formula; space group; functional; remark; result
GaAl5P5As; #8; GGA-PBEsol; -; unit cell volume (24 atoms) 499.0 Å³
LiOsN2; #194; r²SCAN; -; "unit cell volume 75.92 Å³; number of atoms in the cell 8"
Ti3GaC2 MAX phase; -; r²SCAN; -; "unit-cell volume 149.9 Å³; number of atoms in the cell 12"
CsSb2; #12; r²SCAN+rVV10; -; "unit-cell volume (12 atoms) 516.1 Å³; volume per atom 43.01 Å³"
InGaTe3; P63/mmc; r²SCAN; -; "cell volume 322.8 Å³; number of formula units Z 2"
V2AlC (vanadium aluminium carbide); #160; PET-MAD-S 1.6 (machine-learned potential); -; "unit-cell volume (hexagonal axes) 142.3 Å³; number of atoms in the cell 12"
YNi2Zn; #194; r²SCAN; -; "cell volume 129.3 Å³; number of formula units Z 2"
Ti2TaAg3; #123; DFT-LDA; -; "unit cell volume 95.76 Å³; number of atoms in the cell 6"
SrAu2In; #166; DFT-LDA; -; volume of the conventional unit cell (hexagonal axes, Z = 3) 284.4 Å³
CsRuRhP2; #119; r²SCAN; -; "unit cell volume (10 atoms) 226.4 Å³; volume per atom 22.64 Å³"
PtAg4In; P-6m2; MACE-MPA-0 (machine-learned potential); -; "cell volume 110.7 Å³; number of atoms in the cell 6; volume per atom 18.45 Å³"
Zn3GeO; #221; DFT-LDA; -; "unit-cell volume (5 atoms) 69.03 Å³; volume per atom 13.81 Å³"
C13H15F3N2OS; #4; r²SCAN+rVV10; -; "volume of the unit cell 711.2 Å³; number of formula units Z 2; volume per atom 10.16 Å³"
KAcFeH6; #156; PET-OMat-S (machine-learned potential); -; "unit-cell volume (9 atoms) 105.8 Å³; volume per atom 11.75 Å³"
Cu2FeAlO4; #149; GGA-PBEsol; doubtful: the cell isn't fully relaxed; "unit-cell volume 244.7 Å³; number of atoms in the cell 24"
Na3AsSe3; #161; GGA-PBEsol; -; cell volume V (hexagonal axes, Z = 6) 1024 Å³
Ba8LaFe; #164; r²SCAN; -; "cell volume (20 atoms) 1179 Å³; volume per atom 58.97 Å³"
RuB (ruthenium monoboride); #109; PET-MAD-S 1.6 (machine-learned potential); -; "conventional cell volume 80.67 Å³; number of formula units Z 4"
InGa6As4Sb3; #8; r²SCAN; -; cell volume (Z = 2) 730.0 Å³
HfZr2VN2; Amm2; GGA-PBEsol; -; cell volume V (12 atoms) 169.9 Å³
ZrO2; P42/nmc; GGA-PBEsol; -; "cell volume V 66.59 Å³; number of atoms in the cell 6; volume per atom 11.10 Å³"
TiZr2NbSi8; #25; MACE-MPA-0 (machine-learned potential); -; volume of the conventional unit cell (Z = 1) 188.2 Å³
BaSnS3; P63/mmc; revPBE; -; "unit cell volume (10 atoms) 278.5 Å³; volume per atom 27.85 Å³"
ScIn5O4; #166; r²SCAN; -; "unit-cell volume (hexagonal axes) 529.2 Å³; number of atoms in the cell 30; volume per atom 17.64 Å³"
K3W2Mo4As6; I4/mmm; r²SCAN; -; unit cell volume (Z = 2) 668.7 Å³
CaNiGeH; P4/nmm; GGA-PBEsol; -; cell volume V (8 atoms) 117.6 Å³
Ni21B6Ge2; #225; GGA-PBE; -; "unit-cell volume 1144 Å³; number of atoms in the cell 116; volume per atom 9.860 Å³"
BaPb; #11; GGA-PBE; -; conventional cell volume (Z = 2) 169.8 Å³
B1-molybdenum mononitride; #225; GGA-PBEsol; -; unit cell volume (Z = 4) 78.99 Å³
ordered Sn0.25Ge0.5625Si0.1875; #156; PET-OMAD-S (machine-learned potential); -; volume of the conventional unit cell (16 atoms) 400.4 Å³
CoGa4Al; #140; r²SCAN; -; volume of the unit cell (24 atoms) 367.7 Å³
V2AlN; #194; r²SCAN+rVV10; -; "unit cell volume 92.72 Å³; number of atoms in the cell 8"